Ta0.6Al0.4O1.8N0.2/GaN gate stack | r2SCAN with hybrid band edges (remark: a learned potential made the glass; this method failed a lab check: barrier for electrons) | electron tunneling barrier: 1.331 eV